GaGe2Bi [I-42d] was studied in PET-OMat-S (machine-learned potential), where its unit cell volume equals 461.0 Å³ and its number of formula units Z equals 4.